Simulation summary

| Crystal | Space group | System | Theory | Longest distance from Co to its first shell of neighbours [Å] | Strain normal to the (001) plane [%] |
|---|---|---|---|---|---|
| IrCo₃ | No. 44 | -1.6% biaxial strain in the (001) plane | PBEsol | 2.570 | 1.171 |